First-principles data

ScCo5 (space group F-43m) was studied in r²SCAN, where its bulk elastic modulus equals 166 GPa.
Within r²SCAN, Nb6PtRu (space group Pm-3) is found to have a bulk elastic modulus of 220 GPa.
Mg4Zr5 (space group I4/mmm) was studied in r²SCAN, where its bulk elastic modulus equals 66 GPa.
Within r²SCAN, Mg2O4Zr (space group P4_322) is found to have a bulk elastic modulus of 144 GPa.
Within r²SCAN, PRh2 (space group Fm-3m) is found to have a bulk elastic modulus of 247 GPa.
La2Ag2O2TeS (space group P4mm) was studied in r²SCAN, where its bulk elastic modulus equals 73 GPa.
Within r²SCAN, Au2CaMg5 (space group Immm) is found to have a bulk elastic modulus of 50 GPa.
Within PET-OMat-S (machine-learned potential), Al4GeNi (space group P4/mmm) is found to have a bulk elastic modulus of 84 GPa.